According to PBEsol, GeCd2Zn3O6 [R3] has a unit-cell volume (hexagonal axes) of 483.6 Å³ and a number of formula units Z of 3.
According to AM05, LiNbNCl [P-6m2] has a volume of the conventional unit cell of 109.5 Å³, a number of formula units Z of 2 and a volume per atom of 13.68 Å³.
According to r2SCAN, DyAsTe [Pnma] has a unit cell volume (12 atoms) of 302.5 Å³.
At the HSE06 level, rutile-type CaBr2 shows a volume of the unit cell of 205.3 Å³ and a number of atoms in the cell of 6.
At the optB88-vdW level, SnS [Imm2] shows a volume of the unit cell of 102.9 Å³ and a number of formula units Z of 2.
At the r2SCAN level, CaSnO2 [Pmmn] shows a volume of the unit cell of 150.4 Å³ and a number of atoms in the cell of 8.
According to TM, CdHgZn2Se4 [P3m1] has a conventional cell volume (8 atoms) of 203.5 Å³.
At the SevenNet-l3i5 (machine-learned potential) level, Pt2Cu [Cmcm] shows a conventional cell volume (Z = 4) of 174.2 Å³.
At the rigid-ion Morse (force field) level, Sr2ZrTiO6 [P4mm] (remark: doubtful) shows a volume of the conventional unit cell (10 atoms) of 133.1 Å³.
According to PBE, SrSn2As2 [R-3m] has a conventional cell volume (hexagonal axes) of 431.2 Å³ and a number of formula units Z of 3.
According to PBE, AuZn2 [Fm-3m] has a unit-cell volume of 228.3 Å³, a number of atoms in the cell of 12 and a volume per atom of 19.02 Å³.
According to MACE-MPA-0+D3(BJ) (machine-learned potential), CsRbPt3S4 [Fmm2] has a volume of the unit cell of 872.4 Å³ and a number of formula units Z of 4.
At the PBEsol level, CrTiAs2 [P-3m1] shows a conventional cell volume of 64.81 Å³ and a number of atoms in the cell of 4.
At the r2SCAN level, TiMo [Fd-3m] shows a volume of the conventional unit cell of 256.5 Å³ and a number of formula units Z of 8.
According to MACE-MPA-0 (machine-learned potential), Cr2AsSb [P-6m2] has a conventional cell volume of 74.15 Å³ and a number of atoms in the cell of 4.
According to revTPSS, Cr2B [I4/mcm] has a unit cell volume of 109.4 Å³ and a number of atoms in the cell of 12.
According to r2SCAN, Hf2Be17 [P63/mmc] has a unit-cell volume (38 atoms) of 350.7 Å³.
According to PET-MAD-S 1.6 (machine-learned potential), CaMgSe2 [R3m] has a cell volume V (hexagonal axes) of 280.8 Å³, a number of atoms in the cell of 12 and a volume per atom of 23.40 Å³.
At the r2SCAN level, NbMnAl2 [P4/mmm] shows a cell volume V (4 atoms) of 61.24 Å³ and a volume per atom of 15.31 Å³.
At the MACE-MPA-0 (machine-learned potential) level, MnRu4Pb3 [I4/mmm] shows a unit cell volume of 275.9 Å³ and a number of atoms in the cell of 16.
At the PET-OMAD-S (machine-learned potential) level, MgCd2PbSSe3 [Pm] shows a unit cell volume of 224.3 Å³ and a number of atoms in the cell of 8.
At the PBEsol level, CoPt2Ni3 [P-3m1] shows a volume of the unit cell of 73.84 Å³ and a number of formula units Z of 1.
According to r2SCAN, RbNi2Al9 [P6/mmm] has a unit cell volume of 214.1 Å³ and a number of atoms in the cell of 12.
According to r2SCAN, Li3Ce2HfS6 [C2/m] has a unit cell volume of 501.6 Å³ and a number of atoms in the cell of 24.